Task: estimate the r²SCAN+rVV10 result for MgHgSeS (space group R3m).
Answer: net magnetization 0.00 μB/atom